DFT results

AuInTe2 [Pbcn, orthorhombic] was studied in r2SCAN+rVV10, where its minimum Au–Te interatomic distance equals 2.58 Å and its minimum In–Te interatomic distance equals 2.85 Å.
ThTc4Ge2 [Cmmm, orthorhombic] was studied in r²SCAN, where its shortest Ge–Ge bond length equals 2.54 Å, its shortest Tc–Tc bond length equals 2.54 Å, its minimum Tc–Ge interatomic distance equals 2.56 Å and its minimum Th–Ge interatomic distance equals 3.20 Å.
BaSrAg2P2 [P-3m1, trigonal] was studied in r2SCAN+rVV10, where its minimum Ag–P interatomic distance equals 2.56 Å, its minimum Sr–Ag interatomic distance equals 3.25 Å and its minimum Ba–P interatomic distance equals 3.40 Å.
Ti6C3P [P21/m, monoclinic] was studied in r²SCAN, where its minimum Ti–C interatomic distance equals 2.09 Å and its minimum Ti–P interatomic distance equals 2.46 Å.
Within r2SCAN+rVV10, Tl2HfI6 [R-3] is found to have a minimum Hf–I interatomic distance of 2.84 Å and a minimum Tl–I interatomic distance of 3.48 Å.
Within r²SCAN, Ti6Ga2Al [P-62m] is found to have a minimum Ti–Al interatomic distance of 2.63 Å and a minimum Ti–Ga interatomic distance of 2.65 Å.
Within r²SCAN, Nb5WMn4 [P4/mmm, tetragonal] is found to have a minimum Nb–Mn interatomic distance of 2.66 Å and a minimum Nb–W interatomic distance of 2.75 Å.
CaHfSb2 [R-3m, rhombohedral] was studied in r2SCAN+rVV10, where its minimum Hf–Sb interatomic distance equals 2.92 Å and its minimum Ca–Sb interatomic distance equals 3.13 Å.